DFT results

## CuPt-ordered Ga0.5Al0.5As
HSE06 results
calculated minimum vertical gap between the valence and conduction bands: 1.77 eV
calculated E_gap with SO coupling: 1.66 eV

## hexagonal SrPd2Ga3 in P6/mmm, #191, neutral vacancy on the gallium sublattice, vs. pure elements, 36 atoms/cell
BEEF-vdW results
remark: doubtful: it includes the strain energy of another functional's geometry
defect formation energy: 0.93 eV

## P2O5(100) (Pnma) contacted by Al(111) (Fm-3m)
r2SCAN+rVV10 with HSE06 band edges results
remark: this method failed a lab check: a barrier's change between two metals on one substrate
electron Schottky barrier: 0.675 eV
hole Schottky barrier: 6.93 eV

## orthorhombic CuCoPdO4 in Imma, #74
r2SCAN+U results
crystal density: 6.79 g/cc

## monoclinic Tl3ScSb2S6 in C2/m, #12
r2SCAN+rVV10 results
average net Bader charge per Tl atom: 0.60 e
average net Bader charge per Sc atom: 1.85 e
average net Bader charge per Sb atom: 1.31 e
average net Bader charge per S atom: -1.04 e

## orthorhombic TiIrZn in Cmcm, #63
r2SCAN results
remark: metallic, and in good metals electrons carry most of the heat
ratio of bulk to shear moduli (K/G): 2.40
longitudinal sound velocity: 5.09 km s⁻¹
shear wave velocity: 2.63 km s⁻¹
average sound speed v_avg: 2.95 km s⁻¹
T_Debye: 355 K
minimum phonon thermal conductivity: 0.94 W/(m K)

## tetragonal Li2SrHfF8 in I-4, #82
r2SCAN results
V/N: 12.1 A^3/atom

## BaSrY4Cu2O10 in Pmc21
r2SCAN+U results
magnetic moment per atom: 0.00 μB per atom

## triclinic Y4Zr3O12 in P1, #1
r2SCAN results
F_vib including zero-point energy at 50 K: 64 meV atom⁻¹
F_vib including zero-point energy at 100 K: 62 meV atom⁻¹
F_vib including zero-point energy at 200 K: 54 meV atom⁻¹
F_vib including zero-point energy at 298 K: 38 meV atom⁻¹
F_vib including zero-point energy at 600 K: -48 meV atom⁻¹
F_vib including zero-point energy at 1000 K: -217 meV atom⁻¹

## orthorhombic Ni5Si in Amm2, #38
r2SCAN results
avg. Bader vol. (Ni): 10.5 Å^3
avg. Bader vol. (Si): 10.6 Å^3

## Ge5As2Te8 in C2/m
r2SCAN+rVV10 results
total DOS at the Fermi energy calculated with SOC: 0.26 per eV per atom

## monoclinic Na3Pb2TcO6 in C2/m, #12
r2SCAN results
magnetic polarization J: 0.14 T
spin polarization at EF: 100 %